First-principles data

HSE06+D3(BJ) run on TeS2 (P-3m1) finished: unit-cell volume = 68.48 Å³, number of atoms in the cell = 3